{"formula": "Ag6TeSe6", "sg": "R-3m", "xc": "PBEsol", "unit-cell volume (hexagonal axes, 39 atoms) [Å³]": 911.8}